First-principles data

grossular (Ca3Al2Si3O12), Mg_{Al} | r2SCAN with HSE06 band edges (remark: further charges may be stable) | (0/-) thermodynamic transition level above the valence band edge: 1.45 eV | (0/-) thermodynamic transition level below the conduction band edge: 5.62 eV
Na2Sb2(C2O4)F6 (C2/c) | r²SCAN | rms displacement of C along the a axis at 298 K: 0.116 angstrom | r.m.s. amplitude of vibration of carbon parallel to the b axis at 298 K: 0.116 angstrom | root mean square atomic displacement (C, ∥ c, 298 K): 0.158 angstrom | rms displacement of O along the a axis at 298 K: 0.140 angstrom | r.m.s. amplitude of vibration of oxygen parallel to the b axis at 298 K: 0.124 angstrom | root mean square atomic displacement (O, ∥ c, 298 K): 0.196 angstrom
tetragonal Ba2YMn3O8 (P4/mmm) | r2SCAN+U | magnetic moment: 0.0 μB per atom
I4/mcm KInTe2(100) on I-42m Cu2CdSnTe4(101) | r2SCAN+rVV10 | work of separation: 0.40 J/m2 | d_min (film–substrate): 2.56 angstrom | interfacial dipole energy: -0.44 eV
tetragonal Hf3Fe2Ru (P4/mmm) | r²SCAN | Fe-site μ_spin magnitude (incl. SOC): 1.10 μB
monoclinic BiInSe2 (C2/m) | r2SCAN+rVV10 | In–Se nearest-neighbor distance: 2.69 angstrom | Bi–Se nearest-neighbor distance: 2.80 angstrom
tetragonal Mg5Au4Ga4 (I4/m) | r²SCAN | (ρλ)_max (worst transport axis): 15.7 ×10⁻¹⁶ Ω m²
AuInSn (P4/nmm) | HSE06 | volume: 23 Å3/atom
Pt3Te4 (R-3m), on the lattice of Pb3Te4 | rev-vdW-DF2 | mean density of states in a window of roughly ±0.2 eV centred on EF: 0.733 states/eV per atom
anti-Ruddlesden–Popper Ca4As2O | GW (G₀W₀@r2SCAN) | calculated minimum direct energy gap: 2.81 eV | Z_VBM: 0.77 | quasiparticle residue at the bottom of the conduction band: 0.79 | calculated SOC-corrected band gap: 2.50 eV | calculated lowest direct bandgap including spin-orbit interaction: 2.74 eV
hexagonal Li2B10H10 (P6_422) | r²SCAN (remark: signs depend on the cell's orientation) | piezoelectric constant e14: -0.03 C/m2
SrMgAu2Si2 (P-3m1) | r²SCAN | ħω_p (intraband, unscreened): 4.66 eV | minimum unscreened plasma energy over polarizations: 4.03 eV | first (lowest) plasmon energy: 13.88 eV | solar absorptance of an opaque sample: 47 % | luminous transmittance of a 10 nm thick film: 37 % | width of the hyperbolic region: 0.00 eV
orthorhombic K2CuNbSe4 (Fddd), n-type carriers | HSE06 with spin–orbit coupling | Seebeck coefficient S at T = 900 K and doping concentration 1e+18 cm⁻³: -730 uV/K | Seebeck coefficient S at T = 900 K and doping concentration 1e+19 cm⁻³: -531 uV/K | Seebeck coefficient S at T = 900 K and doping concentration 1e+20 cm⁻³: -334 uV/K | Seebeck coefficient S at T = 900 K and doping concentration 1e+21 cm⁻³: -143 uV/K
orthorhombic Ba5Zn6 (Cmmm) | r²SCAN | avg. Bader charge (Ba): 1.02 e | avg. Bader charge (Zn): -0.85 e
Pr3TiSb5 (P63/mcm) | r2SCAN+rVV10 | reflectivity at 450 nm: 50 % | reflectivity at 550 nm: 49 % | reflectivity at 633 nm: 54 % | reflectivity at 650 nm: 53 %
rhombohedral Na2ScInI6 (R3) | GGA-PBEsol | conduction-band effective mass: 1.01 m0
orthorhombic NiRhB (Pnma) | r²SCAN | heat of formation: -0.3 eV per atom
monoclinic Al7BN8 (Cm), Na_{B} | r2SCAN with HSE06 band edges (remark: further charges may be stable) | number of unpaired electrons per defect of charge 0: 0.00 | number of unpaired electrons per defect of charge -1: 1 | number of unpaired electrons per defect of charge -2: 0.00
rhombohedral Ti2IrNi3 (R-3m) | rSCAN (remark: doubtful: it includes the strain energy of another functional's geometry) | heat of formation: -0.5 eV per atom
WGe2 deposited on H-terminated diamond(111) | r²SCAN | interfacial energy γ: 0.31 J/m2
monoclinic Ca3PtAu (P2_1/c) | r²SCAN | avg. Bader charge (Ca): 1.32 e | avg. Bader charge (Pt): -2.06 e | avg. Bader charge (Au): -1.91 e
langasite-type Ca3Ga3TaSi2O14 | r2SCAN with the gap of HSE06, with independent particles | Im(ñ) of the film at 193 nm: 0.19 | film n at 193 nm: 2.28
triclinic CuGa2Se3S (P1) | r²SCAN | magnetic moment: 0.1 μB per atom
orthorhombic Na2PdS2 (Cmc2_1) | HSE06+D3 | magnetic moment: 0.0 μB per atom
MgAgAs-type YbPdSb | r²SCAN | Yb-site μ_spin magnitude (incl. SOC): 0.30 μB | total spin moment (SOC included): 0.32 μB per formula unit
hexagonal MgTi5Ga3 (P6_3/mcm) | r²SCAN (remark: metallic, and in good metals electrons carry most of the heat) | Pugh's ratio B/G: 1.55 | longitudinal acoustic velocity: 6.30 km s⁻¹ | transverse acoustic velocity: 3.71 km s⁻¹ | mean sound speed: 4.11 km s⁻¹ | θD: 484 K | minimum lattice contribution to the thermal conductivity: 1.2 W/(m·K)
Ba2Ca4Co6I3 (P-6m2) | r²SCAN | volume: 26 Å3/atom
tetragonal BaCoGe (P4/nmm) | r2SCAN+rVV10 | number of electrons in occupied 5p states per Ba atom: 6.0 | occupied Ba 5p band center relative to the Fermi level: -13.98 eV | number of electrons in occupied 3d states per Co atom: 7.9 | occupied Co 3d band center relative to the Fermi level: -2.14 eV | number of electrons in occupied 4s states per Ge atom: 1.6 | occupied Ge 4s band center relative to the Fermi level: -8.61 eV
Zn4SeS3 (R3m), Se vacancy | r2SCAN with HSE06 band edges (remark: further charges may be stable) | full width at half maximum of the emission band at room temperature for hole capture at charge -2: 0.37 eV
CsCl-type YbPd | r²SCAN | ħω_p (intraband, unscreened): 3.83 eV | first (lowest) plasmon energy: 10.93 eV | −ε′/ε″ (633 nm): 1.1 | solar absorptance of an opaque sample: 34 % | luminous transmittance of a 10 nm thick film: 41 % | average interband contribution to Im(ε) in the 800–2500 nm range: 41
Ba2Bi2O5 (P21/c), +1.5% uniaxial strain along [010], other dimensions held | r²SCAN | calculated smallest direct gap: 2.425 eV
hexagonal LuAlO3 (P6_3/mmc) | r²SCAN | energy separation ΔE to the next valence band: 0.44 eV